First-principles data

We ran DFT (r2SCAN) on Li3PSe4 (lithium tetraselenophosphate) (Pmn21, #31) (remark: doubtful) and found that its conduction-band effective mass is 0.70 m_e.
We ran DFT (r2SCAN) on Ca3Pt2In3 (P-62m) and found that its electric field gradient Vzz at Ca is 2.53 ×10²¹ V/m², its Ca-site field-gradient asymmetry parameter is 0.36, its absolute value of the nuclear quadrupole coupling constant of calcium is 2.50 MHz, its highest ν_NQR(Ca) is 0.528 MHz, its electric field gradient Vzz at In is -9.65 ×10²¹ V/m² and its In-site field-gradient asymmetry parameter is 0.93.
We ran r²SCAN+rVV10 on Nb3B4(001) (Immm) on AlSb(110) (F-43m) and found that its minimum interfacial distance is 2.50 Å and its interface dipole potential is -0.346 eV.
When a Co interstitial defect (Co_{i}) in WSeS (tungsten sulfide selenide) (P-3m1, #164) is calculated with the study of a defect in HSE06 (with r²SCAN+rVV10's lattice and size correction), the donor level below the CBM (HSE06) is 0.19 eV and the depth of the deepest CTL from the closest band edge (HSE06 hybrid functional) is 0.19 eV.
We ran r²SCAN+rVV10 on Nb2Cs5S4Br9 (Immm, #71) and found that its me* (DOS) is 7.6 m_e, its NC (300 K) is 5.3e+20 per cm³, its splitting between the lowest and second-lowest conduction bands is 0.06 eV, its mh* is 3.2 m_e, its hole density-of-states effective mass is 7.3 m_e and its effective valence band density of states (300 K) is 4.9e+20 per cm³.
When AuLaSrTeSe2 (Cmcm, #63) is calculated with hybrid DFT (HSE06), the ε∞ is 6.97, the refr. index is 2.64, the birefringence Δn is 0.204, the reflectivity below the band gap is 0.203 and the electronic polarizability αe is 28.0 Å³ per formula unit.
We ran hybrid DFT (HSE06) on a substitutional Br impurity at the Te site (Br_{Te}) (6-fold site) in a sheet of VTe5 (1 in every 30 substituted) (remark: doubtful) and found that its E_vac − EF is 4.35 eV.
When EuSiN2 (I-42d, #122) is calculated with DFT (r2SCAN), the effective valence band density of states (300 K) is 6.8e+20 per cm³, the VB1–VB2 splitting in the spin channel of the VBM is 0.00 eV and the magnitude of the VBM offset between spin channels is 2.25 eV.
We ran DFT (PBEsol) on Au3Pd4Ti4 (001) (I4/mmm, #139) (15.7 Å thick) and found that its E_vac − EF is 4.97 eV.
When BaPdSn6 (P4/mmm) is calculated with DFT (r2SCAN), the real part of the dielectric function at 633 nm is -5.8 and the imaginary permittivity ε″ at 633 nm is 28.
When CdAuO2 (P-1) is calculated with DFT (r2SCAN), the computed band gap is 1.17 eV.
When Cu2FeCa3O6 (C2/m, #12) is calculated with MS-B86bl, the net magnetic moment μ is 0.29 Bohr magnetons per atom.
When Zn6AuPd2 (P-62m, #189) is calculated with DFT (r2SCAN), the λ_dip (reflectance) is 450 nm and the reflectance R(λ_dip) is 51 %.
We ran r²SCAN+rVV10 shifted to the HSE06 gap on BaGa2GeSe6 (BGGSe) (C2/c, #15) and found that its computed absorption onset relative to the band gap is 0.19 eV, its E_onset (direct absorption, α = 10/μm) is 2.96 eV, its 589 nm absorption coefficient due to k-conserving transitions is 0.00 per μm and its theoretical maximum power conversion efficiency of a 0.5 μm thick solar cell from direct absorption is 12.1 %.
We ran DFT (r2SCAN) on NaPdH3 (Pm-3m) and found that its abs. cross section per particle volume (small sphere in water, 400–700 nm) is 27 μm²/μm³ and its abs. cross section per particle volume (small sphere in water, 700–1350 nm) is 7.5 μm²/μm³.
When ScPd3O6 (Cmmm, #65) is calculated with DFT (r2SCAN), the stiffness matrix element C11 is 310 GPa, the stiffness matrix element C12 is 153 GPa, the stiffness matrix element C13 is 162 GPa, the stiffness matrix element C22 is 350 GPa, the stiffness matrix element C23 is 138 GPa and the stiffness matrix element C33 is 292 GPa.
We ran DFT (r2SCAN) on Zn2Ba3 (P4/mmm, #123) and found that its Fermi-level density of states is 0.84 per eV per atom.
When CrTi3S8 (R-3m) is calculated with r²SCAN+rVV10, the largest local spin moment inside an integration sphere is 2.48 μ_B.
When MgZrPtCu (F-43m) is calculated with DFT (r2SCAN), the CIE L* is 73, the CIELAB red-green coordinate a* is -1, the b* value is 3 and the C* value in CIELAB color space is 3.
When PuRb2O3 (C2/m, #12) is calculated with DFT (r2SCAN), the hole effective mass along [010] is 5.9 m_e and the effective mass of holes at 2° to the a-axis is 8.3 m_e.
When LiZn2InSe4 (I-42m) is calculated with AFQMC on cohesion (against r²SCAN+rVV10), the ΔE_coh (AFQMC − DFT) is -0.10 eV/atom.
We ran DFT (PBEsol) on GaCu3Ti2 (P4/mmm, #123) and found that its lowest q = 0 optical phonon frequency ν_opt (minus sign if imaginary) is 87.55 1/cm.
When Ni12MnGe3 (P4/mmm, #123) is calculated with DFT (r2SCAN), the net magnetic moment μ is 0.45 Bohr magnetons per atom.
We ran DFT (r2SCAN) on Ag2TeO3 (P21/c) and found that its net magnetic moment μ is 0.00 Bohr magnetons per atom.
We ran hybrid DFT (HSE06) on the (100) surface of AgHg2AlS4 (I-42m) (5.8 Å film) and found that its surface ionisation energy is 7.01 eV.
We ran r²SCAN+rVV10 on ZrK2Ge2O7 (113) (C2/c, #15) and found that its surface energy σ is 1.25 J m⁻².
When TaCsAs2O8 (C2/m, #12) (-0.5% isotropic strain within the (010) plane) is calculated with LC-ωPBE, the computed band gap is 10.78 eV.
When a substitutional O impurity at the P site (O_{P}) in ordered GaSb0.5P0.5 (I-42d, #122) (growth conditions giving the lowest defect formation energy) is calculated with r²SCAN with HSE06 band edges, the formation energy in the +1 charge state with the Fermi level at the valence band maximum is 1.50 eV, the formation energy in the 0 charge state with the Fermi level at the valence band maximum is 2.40 eV, the formation energy in the -1 charge state with the Fermi level at the valence band maximum is 2.77 eV, the formation energy in the -2 charge state with the Fermi level at the valence band maximum is 4.68 eV and the formation energy in the -3 charge state with the Fermi level at the valence band maximum is 6.25 eV.
When RhZr (Pnma, #62) is calculated with DFT (r2SCAN), the intraband plasma frequency Ωp is 3.1 eV, the Fermi-surface rms of the electron group velocity is 0.43 ×10⁶ m/s, the electron–phonon coupling-weighted log-average phonon energy ħω_log is 14 meV, the Allen–Dynes root-mean-square phonon frequency ω2 is 16 meV, the λ⟨ω²⟩ is 70 meV² and the λ-weighted median phonon energy is 14 meV.
When IrCs2BrCl5 (I4mm, #107) is calculated with r²SCAN+rVV10, the atomization energy per atom is 3.40 eV/atom, the D_calc is 4.49 g/cc and the formation energy with SOC is -1.510 eV/atom.
When Na4EuGe2S6 (C2) is calculated with DFT (r2SCAN), the absolute value of the nuclear quadrupole coupling constant of germanium is 28.5 MHz and the highest ν_NQR(Ge) is 4.74 MHz.
When the (101) surface of Ag2ZrF6 (P42/mnm) (ending in AgF over F, from the bulk band edges) is calculated with hybrid DFT (HSE06), the CBM depth below vacuum is 3.19 eV.